Compound  Space group  Method  Remark  Result  experiment
Ca5YGa6  Immm, #71  DFT-r2SCAN  -  first-neighbor distance r(Y–Ga) 3.05 Å; first-neighbor distance r(Ca–Ga) 3.10 Å  -
NaUBr6  C2, #5  r2SCAN+U  -  Bader partial charge averaged over Na sites 0.88 e; Bader partial charge averaged over U sites 2.31 e; Bader partial charge averaged over Br sites -0.53 e  -
AlBr3  P21/c  DFT-HSE06  it relaxed far from the starting structure  E_f -1.3 eV per atom  formation enthalpy -125.8 kcal/mol (298 K)
TlMnRuO6  P312, #149  DFT-r2SCAN  -  magnitude of e²qQ/h at the O site 4.81 MHz; highest-frequency O NQR line 1.39 MHz  -